Computed values

| Formula | Symmetry | Functional | Flatness of the crystal's equilibrium form | Relative area of the most exposed facet family in the Wulff construction [%] | Mean surface energy of the equilibrium morphology [J/m2] | Formation energy at a particle size of 5 nm [eV/atom] |
|---|---|---|---|---|---|---|
| Cu2MgSiS4 | Pmn21 | r²SCAN+rVV10 | 1.48 | 32 | 0.571 | -0.753 |